First-principles data

## rhombohedral Sr7Ga20O34Cl6 [R-3]
r2SCAN results
volume of the conventional unit cell (hexagonal axes, 201 atoms): 2810 Å³